First-principles data

| Crystal | Symmetry | Theory | Electron mass (in the ab plane) [m_e] | Electron mass (along c) [m_e] |
|---|---|---|---|---|
| Br$_{8}$K$_{3}$PuRb$_{3}$ | R$\bar{3}$m | r2SCAN+rVV10 | 0.39 | 0.40 |